First-principles data

According to DFT-r2SCAN, Cu<sub>3</sub>O(BO<sub>3</sub>)F [P2<sub>1</sub>/c] has a total magnetic moment per formula unit of 0.00 μ_B.

At the DFT-r2SCAN level, Zr<sub>2</sub>Pd<sub>2</sub>Au [Cmcm] shows a total spin moment per formula unit of 0.00 μB.